Simulation summary

copper nickel cobalt oxide CuNiCoO$_4$ (space group #74) by r2SCAN+U => DOS at E$_F$ 0.26 per eV per atom, bare electronic specific heat coefficient γ 4.27 mJ/(mol K²), density ρ 6.13 g/cm³